- NbPtSi in Pnma, neutral Nb vacancy, Nb-rich: DFT (r2SCAN) formation enthalpy 1.76 eV
- Y$_2$MgMoO$_6$ in No. 14: DFT (r2SCAN) modulus of rigidity 77 GPa, E 201 GPa
- Ca2Mn12P7 in P-6: DFT (r2SCAN) Ca-3d N(E$_F$) per eV per Ca atom 0.31, Mn-3d N(E$_F$) per eV per Mn atom 0.64, P-3p N(E$_F$) per eV per P atom 0.084
- Pd$_8$BiSe$_2$ in No. 2: DFT (r2SCAN) Se 4p electron count per atom (filled states) 4.2, occupied Se 4p band center relative to the Fermi level -5.31 eV
- CsSrZnCl5 in C2/c: r2SCAN+rVV10 Cs 5p electron count per atom (filled states) 6.0, band center ε_5p − E$_{VBM}$ of occupied Cs states -5.56 eV, Zn 3d electron count per atom (filled states) 10, band center ε_3d − E$_{VBM}$ of occupied Zn states -4.53 eV, Cl 3p electron count per atom (filled states) 5.8, band center ε_3p − E$_{VBM}$ of occupied Cl states -0.84 eV
- rutile TiO$_2$ in No. 136, vacancy on the O sublattice complexed with a vacancy on the O sublattice (V$_\text{O}$–V$_\text{O}$): hybrid DFT (HSE06) (remark: sensitive to the host's soft mode; shallow levels aren't counted) most negative thermodynamically stable charge state 0 e
- molybdenum (110)/magnesium fluoride (100) (rutile type) interface: r2SCAN+rVV10 (remark: this method failed a lab check: a work of adhesion's change between two substrates) work of separation 0.660 J m⁻², effective work of adhesion min(W$_{sep}$, 2γ_metal) 0.655 J m⁻², contact angle 144 °
- HfTi2Ni2Pd2As4 in Pm: DFT (r2SCAN) principal EFG component V$_{zz}$ at the Hf site -12.7 ×10²¹ V/m², asymmetry parameter of the electric field gradient at Hf 0.77, modulus of the hafnium nuclear quadrupole coupling e²Qq/h 1036 MHz, highest NQR transition frequency for Hf 208 MHz